First-principles data

r²SCAN run on orthorhombic YCuO3 [Pbcm], (111) facet, outermost layer O, subsurface CuO2 finished: surface energy σ = 1.05 J/m²
r2SCAN+rVV10 run on orthorhombic Sb2TeS2 [Pnma], (101) facet (remark: perhaps lowered by a distortion) finished: surface energy σ = 0.18 J/m²
MACE-MPA-0 (machine-learned potential) run on La3Ir [Pnma], (100) surface, 3.7 Å film finished: surface energy σ = 0.82 J/m²
r2SCAN+rVV10 run on monoclinic ordered BiBr2.5Cl0.5 [Pm], (110) facet (remark: perhaps lowered by a distortion) finished: surface energy σ = 0.25 J/m²